Within an optimally tuned hybrid (PBE-based), HgIn₄P₄S in R3m is found to have a tuned short-range exact-exchange admixture of 23.7 % and a WF spread Ω for the orbital used to tune the hybrid of 3.67 Å². TlLa3O6 in Cmc21 was studied in an optimally tuned hybrid (PBE-based), where its tuned short-range exact-exchange admixture equals 23.7 % and its WF spread Ω for the orbital used to tune the hybrid equals 1.62 Å². YAlO3 in Pnma was studied in an optimally tuned hybrid (PBE-based), where its tuned short-range exact-exchange admixture equals 30.7 % and its WF spread Ω for the orbital used to tune the hybrid equals 1.07 Å². In₂AlN₃ in P6₃mc was studied in an optimally tuned hybrid (PBE-based), where its tuned short-range exact-exchange admixture equals 19.2 % and its WF spread Ω for the orbital used to tune the hybrid equals 2.25 Å².